Calculated properties

ZnGeO3 [Pnma], Fe on Ge's site by r2SCAN, against HSE06's band edges -> defect's donor level, below the conduction-band bottom 2.30 eV, defect's acceptor level, above the valence-band top 1.94 eV, defect's deepest level, from the nearer band edge 1.94 eV
GaZnCuSrSe₂S₂ [P3₁, #144], phosphorus substitutional on sulfur by r2SCAN, against HSE06's band edges -> defect's donor level, below the conduction-band bottom 2.47 eV, defect's acceptor level, above the valence-band top 0.83 eV, defect's deepest level, from the nearer band edge 0.83 eV, peak energy of the acceptor's emission 1.44 eV, defect's classical barrier to capture 2.46 eV